crystal & space group & system & method & remark & result & experimental value \\
\hline
K4Ge2SiTe6 & P1 & - & GGA-PBEsol & - & net magnetic moment μ 0.00 μB per atom & - \\
HfMoCO & P3m1 & - & r²SCAN & - & resistivity ρ at 300 K 76.5 μΩ cm & - \\
LaPd2Si & Pnma & - & r²SCAN & - & spin polarization of the current (negative for minority spin) 0.0 %; lowest plasma frequency ωp along any direction 1.60 eV; intraband plasma frequency maximised over crystal directions 2.58 eV; ρλ product 31.5 10⁻¹⁶ Ω m²; ρ × λ (best axis) 25.2 10⁻¹⁶ Ω m²; worst-axis ρλ product 62.2 10⁻¹⁶ Ω m² & - \\
In3TeSeS & Cm & 2D sheet, 1L & PBE+D3(BJ) & - & cleaving energy 0.28 J m⁻² & - \\
KMg2Cd2As3 & P-4m2 & - & PBEsol, of the electrons alone & - & index of refraction 3.282; birefringence 0.191 & - \\
Ca3Ni2 & I4/mmm & wavelength: 633, thickness: 10 & r²SCAN & - & smallest principal plasma frequency ħω_p 3.12 eV; ratio of the second-largest to the largest principal plasma energy 0.89; power reflection coefficient at 633 nm 53 %; −Re(ε)/Im(ε) at a wavelength of 633 nm 0.46; CIELAB lightness 73; CIELAB a* 6 & - \\
WC on 2.8 nm HfO2 and 0.4 nm SiO2, oxygen plane with 1 N, contact plane with 2 Pt & - & - & Tsu-Esaki tunnelling with the PBEsol/HSE06 barrier and PBEsol band mass & - & log₁₀ Jg -7.96 A/cm² & - \\
BaHg & Pm-3m & - & GGA-PBE & - & E_form -0.55 eV atom⁻¹ & - \\
Sb7AsO12 & R3m & - & HSE & - & theoretical energy gap 4.29 eV & - \\
HfVSi & P4/nmm & - & GGA-PBEsol & - & ω_log 22.0 meV; λ⟨ω²⟩ 200 meV² & - \\
MgNiTc2O6 & R3 & - & r2SCAN+U & - & crystal density 5.91 g/cm3; formation energy with respect to competing phases 23 meV/atom & - \\
SnRu6Mo12Se24 & P1 & - & r2SCAN+rVV10 & - & mean atomic volume 21.1 Å³/atom & - \\
VOF2 & Cc & - & r²SCAN & - & crystal density 3.47 g/cm3; formation energy with respect to competing phases 21 meV/atom; energy of cohesion 5.30 eV atom⁻¹ & VOF2 (phase not stated): density 3.396 g/cm³ (293 K, pycnometry) \\
Ag3VS4 & Pmn21 & - & r2SCAN+rVV10 & - & crystal density 4.83 g/cm3; formation energy with respect to competing phases -7 meV/atom; energy of cohesion 3.81 eV atom⁻¹ & - \\
chalcopyrite LiInSe2 & - & - & HSE & - & theoretical minimum direct band gap 2.57 eV & LiInSe2 (Pna21): band gap 2.83 eV (298 K) \\
rock-salt MgTe & - & - & GGA-PBEsol & - & compression modulus 50 GPa & - \\
half-Heusler LiMgBi & F-43m & - & r2SCAN, of the electrons alone, at long wavelengths & - & birefringence 0.000; index of refraction 3.120 & - \\
Cs2AgI5 & Pmm2 & - & HSE & - & theoretical energy gap 1.50 eV & - \\
magnesium-doped c-GaN with a doping level of 10^17.85 cm⁻³, grown in 10^−1 bar of hydrogen at 800 °C (anion share 1) and post-annealed at 800 °C & - & - & VASP (PBEsol with hybrid band edges) & hydrogen from H2 or its compound with the anion, whichever gives it the lower chemical potential & acceptor ionisation energy 0.127 eV & - \\
BaAlSn & P-6m2 & - & r²SCAN & - & hyperbolic bandwidth 0.16 eV; C* 7; CIELAB lightness 71; CIELAB a* 0.00; b* value 7; smallest principal plasma frequency ħω_p 2.33 eV & - \\
Hf4Sn3B4 & P-6m2 & - & r²SCAN & - & E_form -0.69 eV atom⁻¹ & - \\
Ca4Ga3Al3O12Te & P-43n & - & r²SCAN & - & net magnetic moment μ 0.00 μB per atom & - \\
Y2MnRuO6 & P21/c & - & r²SCAN & - & crystal density 6.43 g/cm3; energy of cohesion 6.20 eV atom⁻¹ & - \\
Ca2Pd3Ge4 & Cmce & - & r²SCAN & - & mean atomic volume 18.3 Å³/atom & - \\
CaGaGeH & P3m1 & - & PET-OMAD-S (machine-learned potential) & - & Voigt–Reuss–Hill shear modulus 33.39 GPa; Hill Young's modulus EH 83.06 GPa; elastic constant C11 130.9 GPa; elastic constant C12 46.55 GPa; elastic constant C13 27.08 GPa; elastic constant C33 62.83 GPa & - \\
WSeS & P-3m1 & - & r2SCAN+D4 & - & mean atomic volume 19.5 Å³/atom & - \\
H2CdO2 & P-3m1 & 2D sheet, 2-layer stack & rev-vdW-DF2 & - & cleaving energy 0.48 J m⁻² & - \\
MoNiP2 & P63/mmc & - & r²SCAN & - & spin polarization of the current (negative for minority spin) 0.0 % & - \\
CaLi & Pm-3m & - & GGA-PBEsol & - & mean atomic volume 30.6 Å³/atom & - \\
K2TiS3 & Imm2 & - & r2SCAN+rVV10 & - & E_form -1.53 eV atom⁻¹ & - \\
LiSrP & P63/mmc & - & PET-OMAD, Reuss's bound at 300 K (on a structure that the potential relaxed and DFT didn't) & - & KR (300 K, MLIP) 41 GPa & - \\
rock-salt CaS & Fm-3m & -0.75% biaxial strain in the (001) plane & PBEsol on HSE06 bands with spin–orbit coupling & - & one-third of the trace of the electron mobility tensor at 300 K 86.88 cm2/V·s; electron mobility at 300 K averaged over directions in the strained plane 86.04 cm2/V·s; μn (300 K, normal to strain plane) 88.54 cm2/V·s; directionally averaged hole mobility at 300 K 36.16 cm2/V·s; average μh in the strain plane at 300 K 37.59 cm2/V·s; hole mobility μh normal to the plane of strain at 300 K 33.30 cm2/V·s & - \\